crystal; space group; system; method; result
C6H4CsNO3; P21/c; H vacancy, site 4e at 0.43 0.12 0.7; r²SCAN+rVV10 with HSE06 band edges; "zero phonon line (electron capture at charge +1) 2.80 eV; relaxation energy (electron capture at charge +1) 1.67 eV; emission peak if radiative (electron capture at charge +1) 1.13 eV; emission width at 300 K (electron capture at charge +1) 0.90 eV"
CdN4H8Cl2; C2/m; -; PET-OMat-S+D3(BJ) (machine-learned potential); energy of formation -0.50 eV per atom
RbNiTc2O8; C2/m, No. 12; -; r²SCAN+U; states at the Fermi level 0.27 per eV per atom
Ni4GaGe; Pmc21; -; DFT-r2SCAN; "unscreened plasma energy of free electrons 2.99 eV; least unscreened plasma energy over polarisations 2.43 eV; lowest plasmon 18.50 eV; plasmonic quality −ε1/ε2 at 633 nm 0.34; sunlight absorbed by an opaque piece 39 %; daylight through a 10 nm film 31 %"